Computed values

compound & space group & functional & remark & net moment [μB per formula unit] \\
\hline
Y$_{2}$Pd$_{5}$Si$_{2}$ & P4/mmm & DFT (r2SCAN) & - & 0.00 \\
Mg$_{6}$TiO$_{8}$ & Fm$\bar{3}$m & DFT (r2SCAN) & - & 0.00 \\
Pr$_{8}$YGa & P4/mmm & DFT-PBEsol & 4f moments left out & 0.00 \\
Ta$_{2}$Co$_{7}$ & C2/m & DFT (r2SCAN) & another spin order may be lower & 9.22 \\
Fe$_{3}$Pt$_{2}$ & P6$_{3}$/mmc & DFT-PBEsol & another spin order may be lower & 9.89 \\
MgTiGaB$_{3}$ & P$\bar{3}$m1 & DFT (r2SCAN) & - & 0.00 \\
Ti$_{6}$Rh$_{5}$Zn & C2/m & DFT (r2SCAN) & - & 0.00 \\
CrV2SbO8 & C2/m & hybrid DFT (HSE06) & - & 5.00 \\
MnAu6Zn & P4/mbm & DFT (r2SCAN) & - & 0.00 \\
HoPt$_{2}$Ge$_{2}$ & P2$_{1}$/c & DFT-PBE & 4f moments left out & 0.00 \\
CdZn2SiAs2S2 & P-4m2 & DFT (r2SCAN) & - & 0.00 \\
KCu3Zr2O6 & P63/mcm & DFT (r2SCAN) & - & 0.00 \\
Eu$_{2}$Bi$_{3}$ & Immm & DFT-PBEsol & another spin order may be lower & 13.65 \\
Ta3Ga2C2 & P63/mmc & DFT (r2SCAN) & - & 0.00 \\
CaRhTe & P6$_{3}$/mmc & DFT-PBE & - & 0.00 \\
(C$_{3}$H$_{4}$N$_{2}$)(C$_{2}$N$_{2}$S$_{4}$) & P1 & r²SCAN+D3 & - & 0.00 \\